When Sc2CrCo3 (space group C2/m) is calculated with PBEsol+DMFT, the largest local d moment surviving at long times in the paramagnet is 2.947 Bohr magnetons and the largest instantaneous d-electron local moment is 3.333 Bohr magnetons.
When a Pt substitutional on Co (5-fold site) in La2RhCo3As4 (space group C222) (1 out of 9) is calculated with PBEsol+DMFT, the largest local d moment surviving at long times in the paramagnet is 0.661 Bohr magnetons and the largest instantaneous d-electron local moment is 1.532 Bohr magnetons.